crystal & symmetry & method & result \\
\hline
Nb3W & Pm-3n & HISS & conventional cell volume 140.6 Å³; number of formula units Z 2; volume per atom 17.58 Å³ \\
2H-WS2 & - & rev-vdW-DF2 & volume of the unit cell (6 atoms) 107.9 Å³; volume per atom 17.98 Å³ \\
cotunnite-type MgH2 & - & DFT (r2SCAN) & cell volume V (12 atoms) 97.81 Å³ \\
AuCu5Sn6 & P-3m1 & DFT (r2SCAN) & volume of the conventional unit cell 231.9 Å³; number of formula units Z 1 \\
Pb2Bi & P6/mmm & DFT (r2SCAN) & volume of the unit cell 93.79 Å³; number of atoms in the cell 3 \\
C14H8Se2 & P21/c & HSE06+D3(BJ) & cell volume V (Z = 2) 548.8 Å³; volume per atom 11.43 Å³ \\
diamond-cubic Ge & Fd-3m & AM05 & volume of the conventional unit cell 183.2 Å³; number of atoms in the cell 8; volume per atom 22.90 Å³ \\
Y4SeS3Te2 & C2 & DFT (r2SCAN) & volume of the conventional unit cell 615.5 Å³; number of atoms in the cell 20 \\
AgAlO2 & R-3m & CHGNet 0.3.0 (machine-learned potential) & volume of the conventional unit cell (hexagonal axes) 130.9 Å³; number of formula units Z 3 \\
LaPd3Sn & Imma & PET-MAD-S 1.6 (machine-learned potential) & volume of the conventional unit cell 414.1 Å³; number of atoms in the cell 20 \\
K2Na2Hg3MoS8 & P2 & r²SCAN+rVV10 & cell volume (Z = 1) 403.5 Å³ \\
HfTiW2Si4 & Pmmm & DFT-PBEsol & conventional cell volume 118.4 Å³; number of formula units Z 1 \\
InGaSbAs & R3m & PET-OMAD-S (machine-learned potential) & unit cell volume (hexagonal axes) 340.3 Å³; number of formula units Z 3 \\
L12 PtAu3 & Pm-3m & DFT-PBEsol & cell volume 65.87 Å³; number of atoms in the cell 4 \\
BaSnF4 & P4/mmm & SevenNet-l3i5 (machine-learned potential) & conventional cell volume (6 atoms) 111.9 Å³ \\
SrNi4Zn8 & I4/mmm & DFT (r2SCAN) & unit cell volume (Z = 2) 370.8 Å³ \\